Computed values

Compound, Symmetry, Functional, Result
La4N2S3, Pnnm, r2SCAN, total magnetic moment 0.00 μB per formula unit
BaY6ThON7, P4/mmm, r2SCAN+rVV10, total spin moment 0.00 μB per formula unit
Bi2 O7 Zr2, P212121, r2SCAN, magnetic moment per formula unit 0.00 μB
Mg7 O32 Pb1 Sc16, P-43m, r2SCAN0, magnetic moment 0.00 μB per formula unit